Q: What does DFT-r2SCAN give for BaGa₂O₄ [Cmc2₁, no. 36]?
A: The energy above hull is 0.0 meV/atom, the cohesive energy is 5.18 eV/atom and the density is 5.29 g/cm³.

Task: estimate the DFT-r2SCAN result for Zn3OF4 [Cc].
Answer: energy above hull 95 meV/atom, cohesive energy 3.60 eV/atom and density 5.15 g/cm³

Q: What does DFT-r2SCAN give for O₈Pr₃Re [P2₁/c, no. 14] (remark: 4f levels left out)?
A: The energy above hull is 0.0 meV/atom, the density is 7.46 g/cm³ and the formation energy with spin-orbit coupling is -3.001 eV/atom.

Task: estimate the DFT-r2SCAN result for Ba₃HfO₉Ti₂ [P3̄m1, no. 164].
Answer: energy above hull 8 meV/atom, cohesive energy 6.64 eV/atom, density 6.90 g/cm³ and formation energy with spin-orbit coupling -3.482 eV/atom